ordered CaMgSe₀.₂₅S₀.₂₅Te₁.₅ [Pm] was studied in r2SCAN meta-GGA, where its volume of the conventional unit cell equals 547.3 Å³ and its number of atoms in the cell equals 16.

Within r2SCAN meta-GGA, PdLaSi₂ [Cmcm] is found to have a volume of the conventional unit cell (Z = 4) of 315.2 Å³ and a volume per atom of 19.70 Å³.

Al₁₀Mn₂Hf [Cmcm] was studied in r2SCAN meta-GGA, where its volume of the conventional unit cell equals 797.7 Å³ and its number of formula units Z equals 4.

Pd₃Se₄ [Fd3̄m] was studied in HSE06 hybrid DFT, where its volume of the conventional unit cell equals 1157 Å³ and its number of atoms in the cell equals 56.

Rh₉Zr₂Sc₅Y₄B₁₆ [P6/mmm] was studied in r2SCAN meta-GGA, where its volume of the conventional unit cell (Z = 1) equals 455.4 Å³ and its volume per atom equals 12.65 Å³.

Within DFT (PBE), Cu4FeS12 [P2/m] is found to have a volume of the conventional unit cell of 288.5 Å³ and a number of atoms in the cell of 17.

Cd₃Tb [P6₃/mmc] was studied in r2SCAN meta-GGA, where its volume of the conventional unit cell equals 185.4 Å³, its number of formula units Z equals 2 and its volume per atom equals 23.17 Å³.

Within PET-OMat-S+D3(BJ) (machine-learned potential), PtZrSi [F4̄3m] is found to have a volume of the conventional unit cell of 223.3 Å³, a number of formula units Z of 4 and a volume per atom of 18.61 Å³.

HfMoNi6 [P-6m2] was studied in MS1, where its volume of the conventional unit cell equals 95.13 Å³ and its number of atoms in the cell equals 8.

Within r2SCAN meta-GGA, LiK₂As₃O₉ [Pn3̄] is found to have a volume of the conventional unit cell of 698.4 Å³ and a number of formula units Z of 4.

Within r2SCAN meta-GGA, Hf₂N₂O [I4/mmm] is found to have a volume of the conventional unit cell (10 atoms) of 172.9 Å³ and a volume per atom of 17.29 Å³.

Ga₃PtMg [I4mm] was studied in vdW-DF2, where its volume of the conventional unit cell (Z = 2) equals 207.4 Å³.

Within DFT (PBE), InNi₅Ca₃ [Imma] is found to have a volume of the conventional unit cell of 618.5 Å³, a number of formula units Z of 4 and a volume per atom of 17.18 Å³.

PbZnAg₂S₄ [I4̄] was studied in PET-OMat-S (machine-learned potential), where its volume of the conventional unit cell equals 389.2 Å³ and its number of atoms in the cell equals 16.

Nb₄Se₉I₄ [P4/nmm] was studied in r2SCAN+rVV10, where its volume of the conventional unit cell equals 1056 Å³ and its number of atoms in the cell equals 34.

Ca₄GeTe₃Se₂ [P1] was studied in PET-OMAD-S (machine-learned potential), where its volume of the conventional unit cell equals 283.5 Å³ and its number of atoms in the cell equals 10.